We ran r2SCAN with spin–orbit coupling on electrons in Hf2Ni2GaSb [I-42d] (remark: The undoped crystal's own electrons and holes change the coefficient by 10 μV/K or more up to 10¹⁸ per cm³ at 600 K and up to 10¹⁹ at 900 K, and the second set's often at heavier doping and lower temperature too. Those values hang on the gap, and on giving electrons and holes the same relaxation time. HSE06 gives these bands a gap of 0.50 eV) and found that its maximum power factor divided by relaxation time at 300 K is 15 ×10¹⁰ W/(m K² s), its maximum power factor divided by relaxation time at 600 K is 37 ×10¹⁰ W/(m K² s) and its maximum power factor divided by relaxation time at 900 K is 64 ×10¹⁰ W/(m K² s).
When hole transport in PtGeSe4 [C2/m] is calculated with HSE06 with spin–orbit coupling, the maximum power factor divided by relaxation time at 300 K is 5.0 ×10¹⁰ W/(m K² s), the maximum power factor divided by relaxation time at 600 K is 13 ×10¹⁰ W/(m K² s) and the maximum power factor divided by relaxation time at 900 K is 23 ×10¹⁰ W/(m K² s).
When hole transport in CuHg2AlS4 [I-4] is calculated with r2SCAN with spin–orbit coupling (remark: The undoped crystal's own electrons and holes change the coefficient by 10 μV/K or more up to 10¹⁹ per cm³ at 600 K and up to 10²⁰ at 900 K, and the second set's often at heavier doping and lower temperature too. Those values, of which some even have their sign reversed, hang on the gap, and on giving electrons and holes the same relaxation time. r2SCAN usually makes a gap too narrow. HSE06 gives these bands a gap of 1.33 eV), the maximum power factor divided by relaxation time at 300 K is 18 ×10¹⁰ W/(m K² s), the maximum power factor divided by relaxation time at 600 K is 41 ×10¹⁰ W/(m K² s) and the maximum power factor divided by relaxation time at 900 K is 49 ×10¹⁰ W/(m K² s).
When electrons in BaYCuTe3 [Cmcm] is calculated with HSE06 with spin–orbit coupling, the maximum power factor divided by relaxation time at 300 K is 3.3 ×10¹⁰ W/(m K² s), the maximum power factor divided by relaxation time at 600 K is 9.1 ×10¹⁰ W/(m K² s) and the maximum power factor divided by relaxation time at 900 K is 16 ×10¹⁰ W/(m K² s).
When n-type conduction in tetragonal strontium bismuth tantalum oxide is calculated with HSE06 with spin–orbit coupling, the maximum power factor divided by relaxation time at 300 K is 7.0 ×10¹⁰ W/(m K² s), the maximum power factor divided by relaxation time at 600 K is 16 ×10¹⁰ W/(m K² s) and the maximum power factor divided by relaxation time at 900 K is 25 ×10¹⁰ W/(m K² s).
We ran r2SCAN with spin–orbit coupling on holes in BaSeF6 [R-3m] and found that its maximum power factor divided by relaxation time at 300 K is 16 ×10¹⁰ W/(m K² s), its maximum power factor divided by relaxation time at 600 K is 31 ×10¹⁰ W/(m K² s) and its maximum power factor divided by relaxation time at 900 K is 34 ×10¹⁰ W/(m K² s).
When hole transport in LuHCl [R-3m] is calculated with r2SCAN with spin–orbit coupling (remark: The undoped crystal's own electrons and holes change the coefficient by 10 μV/K or more up to 10²⁰ per cm³ at 300 K, up to 10²⁰ at 600 K and up to 10²⁰ at 900 K, and the second set's often at heavier doping and lower temperature too. Those values, of which some even have their sign reversed, hang on the overlap, and on giving electrons and holes the same relaxation time. r2SCAN can close a real gap. HSE06 gives these bands no gap), the maximum power factor divided by relaxation time at 300 K is 0.27 ×10¹⁰ W/(m K² s), the maximum power factor divided by relaxation time at 600 K is 0.72 ×10¹⁰ W/(m K² s) and the maximum power factor divided by relaxation time at 900 K is 0.75 ×10¹⁰ W/(m K² s).
We ran r2SCAN with spin–orbit coupling on electrons in C16H22CdN4O8 [P-1] and found that its maximum power factor divided by relaxation time at 300 K is 13 ×10¹⁰ W/(m K² s), its maximum power factor divided by relaxation time at 600 K is 20 ×10¹⁰ W/(m K² s) and its maximum power factor divided by relaxation time at 900 K is 22 ×10¹⁰ W/(m K² s).